First-principles data

Within HSE06 + spin-orbit coupling, holes in Ca2Zr3O8 [C2/m] is found to have a peak thermoelectric power factor per relaxation time at 300 K of 26 ×10¹⁰ W/(m K² s), a peak thermoelectric power factor per relaxation time at 600 K of 33 ×10¹⁰ W/(m K² s) and a peak thermoelectric power factor per relaxation time at 900 K of 35 ×10¹⁰ W/(m K² s). Within r2SCAN + spin-orbit coupling, holes in Cu2GeO3 [Cc] (remark: The undoped crystal's own electrons and holes change the coefficient by 10 μV/K or more up to 10¹⁸ per cm³ at 300 K, up to 10²⁰ at 600 K and up to 10²¹ at 900 K, and the second set's often at heavier doping and lower temperature too. Those values, of which some even have their sign reversed, hang on the gap, and on giving electrons and holes the same relaxation time. r2SCAN usually makes a gap too narrow. HSE06 gives these bands a gap of 1.53 eV) is found to have a peak thermoelectric power factor per relaxation time at 300 K of 9.9 ×10¹⁰ W/(m K² s), a peak thermoelectric power factor per relaxation time at 600 K of 15 ×10¹⁰ W/(m K² s) and a peak thermoelectric power factor per relaxation time at 900 K of 12 ×10¹⁰ W/(m K² s). Electron carriers in BaZnSn2F8 [#2] was studied in r2SCAN + spin-orbit coupling, where its peak thermoelectric power factor per relaxation time at 300 K equals 14 ×10¹⁰ W/(m K² s), its peak thermoelectric power factor per relaxation time at 600 K equals 38 ×10¹⁰ W/(m K² s) and its peak thermoelectric power factor per relaxation time at 900 K equals 56 ×10¹⁰ W/(m K² s). Within HSE06 + spin-orbit coupling, holes in CsAg(NO3)2 [C2/m] (remark: The holes are so heavy that they may hop rather than move in bands, which the calculation assumes) is found to have a peak thermoelectric power factor per relaxation time at 300 K of 10 ×10¹⁰ W/(m K² s), a peak thermoelectric power factor per relaxation time at 600 K of 10 ×10¹⁰ W/(m K² s) and a peak thermoelectric power factor per relaxation time at 900 K of 9.2 ×10¹⁰ W/(m K² s). Within r2SCAN + spin-orbit coupling, holes in NaCd4P3 [R-3m] (remark: The undoped crystal's own electrons and holes change the coefficient by 10 μV/K or more up to 10¹⁸ per cm³ at 600 K and up to 10¹⁹ at 900 K, and the second set's often at heavier doping and lower temperature too. Those values, of which some even have their sign reversed, hang on the gap, and on giving electrons and holes the same relaxation time. r2SCAN usually makes a gap too narrow. HSE06 gives these bands a gap of 0.65 eV) is found to have a peak thermoelectric power factor per relaxation time at 600 K for a thermopower magnitude of 100 μV/K or more of 17 ×10¹⁰ W/(m K² s). Within HSE06 + spin-orbit coupling, holes in the valence band of Ba2SrIn2As4 [#12] is found to have a peak thermoelectric power factor per relaxation time at 300 K for a thermopower magnitude of 100 μV/K or more of 6.7 ×10¹⁰ W/(m K² s). Within r2SCAN + spin-orbit coupling, electron carriers in CuIn2PS2 [#119] (remark: The undoped crystal's own electrons and holes change the coefficient by 10 μV/K or more up to 10¹⁸ per cm³ at 600 K and up to 10¹⁹ at 900 K, and the second set's often at heavier doping and lower temperature too. Those values hang on the gap, and on giving electrons and holes the same relaxation time. r2SCAN usually makes a gap too narrow. HSE06 gives these bands a gap of 0.97 eV) is found to have a peak thermoelectric power factor per relaxation time at 300 K of 0.96 ×10¹⁰ W/(m K² s), a peak thermoelectric power factor per relaxation time at 600 K of 2.9 ×10¹⁰ W/(m K² s) and a peak thermoelectric power factor per relaxation time at 900 K of 5.9 ×10¹⁰ W/(m K² s). Within r2SCAN + spin-orbit coupling, electron carriers in Li2ZnGeS4 [#7] is found to have a peak thermoelectric power factor per relaxation time at 300 K of 20 ×10¹⁰ W/(m K² s), a peak thermoelectric power factor per relaxation time at 600 K of 34 ×10¹⁰ W/(m K² s) and a peak thermoelectric power factor per relaxation time at 900 K of 40 ×10¹⁰ W/(m K² s).